Calculations on FeVB3 (Cmcm, orthorhombic) with r2SCAN yield a shear modulus μ of 222 GPa, a modulus of elasticity of 524 GPa, a Poisson's ratio σ of 0.18, a crystallographic density D_x of 5.90 g cm⁻³, an inverse volume compressibility of 274 GPa and an A_U of 0.10.

With PBEsol, we obtain for InCa4O5 (I4/m, tetragonal) a shear modulus μ of 65 GPa and a modulus of elasticity of 163 GPa.

Calculations on AgCs3O2 (Pnnm, orthorhombic) with r2SCAN+rVV10 yield a shear modulus μ of 9.8 GPa, a modulus of elasticity of 26.1 GPa, a Poisson's ratio σ of 0.32, a crystallographic density D_x of 5.32 g cm⁻³, an inverse volume compressibility of 24.2 GPa and an A_U of 1.7.

Calculations on ZnFe8Hf3 (R3m, rhombohedral) with r2SCAN yield a shear modulus μ of 71.4 GPa, a modulus of elasticity of 183 GPa, a Poisson's ratio σ of 0.28, a crystallographic density D_x of 10.4 g cm⁻³, an inverse volume compressibility of 142 GPa and an A_U of 0.62.

With r2SCAN+rVV10, we obtain for Na2SO4·8H2O (P-1, triclinic) a shear modulus μ of 13.0 GPa, a modulus of elasticity of 34.3 GPa, a Poisson's ratio σ of 0.32, a crystallographic density D_x of 1.85 g cm⁻³, an inverse volume compressibility of 31.0 GPa and an A_U of 0.15.

Calculations on Hf3NbN (Pm-3m) with r2SCAN yield a shear modulus μ of 94.3 GPa, a modulus of elasticity of 239 GPa, a Poisson's ratio σ of 0.27, a crystallographic density D_x of 12.1 g cm⁻³, an inverse volume compressibility of 170 GPa and an A_U of 0.26.

Calculations on In3PtSc4 (P4/mmm, tetragonal) with r2SCAN yield a shear modulus μ of 38.1 GPa, a modulus of elasticity of 98.7 GPa, a Poisson's ratio σ of 0.29, a crystallographic density D_x of 7.00 g cm⁻³, an inverse volume compressibility of 80.0 GPa and an A_U of 1.1.

Calculations on Ga2MgBa2P4 (C2/m, monoclinic) with r2SCAN yield a shear modulus μ of 30.4 GPa, a modulus of elasticity of 76.5 GPa, a Poisson's ratio σ of 0.26, a crystallographic density D_x of 4.36 g cm⁻³, an inverse volume compressibility of 52.1 GPa and an A_U of 0.62.

Calculations on ZnIn2TeS3 (P2/m) with r2SCAN+rVV10 yield a shear modulus μ of 18.1 GPa, a modulus of elasticity of 46.6 GPa, a Poisson's ratio σ of 0.29, a crystallographic density D_x of 4.85 g cm⁻³, an inverse volume compressibility of 33.5 GPa and an A_U of 2.4.

Calculations on TiLaOSe2 (C2/m, monoclinic) with r2SCAN yield a shear modulus μ of 48.1 GPa, a modulus of elasticity of 123 GPa, a Poisson's ratio σ of 0.28, a crystallographic density D_x of 6.04 g cm⁻³, an inverse volume compressibility of 92.8 GPa and an A_U of 0.26.

Calculations on Sc3HfSiO16As3 (P-4m2, tetragonal) with r2SCAN yield a shear modulus μ of 85 GPa and a modulus of elasticity of 221 GPa.

Experimentally, MnSO4 (α, Cmcm) has a density of 3.46 g/cm³ (X-ray density, from lattice constants). Calculations on MnSO4 (manganese sulfate) (Pnma, orthorhombic) with r2SCAN+U yield a shear modulus μ of 35.0 GPa, a modulus of elasticity of 90.0 GPa, a Poisson's ratio σ of 0.28, a crystallographic density D_x of 3.36 g cm⁻³, an inverse volume compressibility of 66.6 GPa and an A_U of 0.26.

With r2SCAN, we obtain for TaBi6O12 (R-3, rhombohedral) a shear modulus μ of 30.7 GPa, a modulus of elasticity of 81.1 GPa, a Poisson's ratio σ of 0.32, a crystallographic density D_x of 9.27 g cm⁻³, an inverse volume compressibility of 76.1 GPa and an A_U of 1.8.

With r2SCAN, we obtain for AlZnAu2Sr (I-4m2, tetragonal) a shear modulus μ of 18.7 GPa, a modulus of elasticity of 51.9 GPa, a Poisson's ratio σ of 0.38, a crystallographic density D_x of 8.88 g cm⁻³, an inverse volume compressibility of 74.3 GPa and an A_U of 0.86.

With r2SCAN+U, we obtain for SrMnC2O6 (R-3, rhombohedral) a shear modulus μ of 30.3 GPa, a modulus of elasticity of 81.4 GPa, a Poisson's ratio σ of 0.34, a crystallographic density D_x of 3.59 g cm⁻³, an inverse volume compressibility of 81.3 GPa and an A_U of 2.5.

Calculations on Ag2GeO3 (silver metagermanate) (P2_12_12_1, orthorhombic) with PBEsol yield a shear modulus μ of 18 GPa and a modulus of elasticity of 51 GPa.